DFT results

Cs2NpBr6 in Fm-3m, #225 / r2SCAN (remark: doubtful: the cell isn't fully relaxed) / atomic volume 39 A^3/atom
AgVTeO6 in P-31c, #163, conduction-band electrons / r2SCAN+SOC (remark: The undoped crystal's own electrons and holes change the coefficient by 10 μV/K or more up to 10¹⁹ per cm³ at 300 K, up to 10²⁰ at 600 K and up to 10²⁰ at 900 K, and the second set's often at heavier doping and lower temperature too. Those values hang on the gap, and on giving electrons and holes the same relaxation time. r2SCAN usually makes a gap too narrow. HSE06 gives these bands a gap of 1.08 eV) / thermoelectric power at 900 K and a carrier density of 1e+18 cm⁻³ -57 μV K⁻¹ / thermoelectric power at 900 K and a carrier density of 1e+19 cm⁻³ -61 μV K⁻¹ / thermoelectric power at 900 K and a carrier density of 1e+20 cm⁻³ -89 μV K⁻¹ / thermoelectric power at 900 K and a carrier density of 1e+21 cm⁻³ -98 μV K⁻¹